DFT results

Crystal	Symmetry	Method	Remark	Result
PdCuNa4F8	P-1	HSE	another spin order may be lower	net magnetic moment 1.00 μB/formula unit
AlCo3	Fm-3m	optPBE-vdW	-	magnetic moment per formula unit 3.87 μB
NiPt3	R-3m	GGA-PBEsol	-	magnetic moment per formula unit 1.26 μB
TiPdBa2O5	Pmm2	r²SCAN	-	net moment 0.00 μB/formula unit
NaAlF4	Pnc2	r²SCAN	-	magnetic moment 0.00 μB/formula unit
SrBaS2	P4/mmm	HSE	-	magnetic moment 0.00 μB per formula unit
ErAs	Fm-3m	WC	other calculations of this phase find no net moment	magnetic moment 2.74 μB per formula unit
Y2BaS4	Pnma	HSE	-	magnetic moment 0.00 μB per formula unit
Ag3K2CsSb2	R-3m	r²SCAN+rVV10	-	magnetic moment per formula unit 0.00 μB
NiMo5P2	P-4	r²SCAN+rVV10	-	magnetic moment 0.00 μB/formula unit
MnCu4Te4	I-42m	HSE	-	magnetic moment 3.64 μB/formula unit
CaPdBi	Pnma	r²SCAN+rVV10	-	magnetic moment 0.00 μB/formula unit
NbRuSr2O6	P63/mmc	r²SCAN	-	net moment 0.00 μB per formula unit
FePtNi2	Pmmm	r²SCAN	another spin order may be lower	magnetic moment 4.87 μB per formula unit
Al2CoPd2MnTi2	P-4m2	r²SCAN	doubtful; another spin order may be lower	magnetic moment 1.68 μB per formula unit
VLi3S4	I-42m	GGA-PBE	-	total spin moment 0.00 μB per formula unit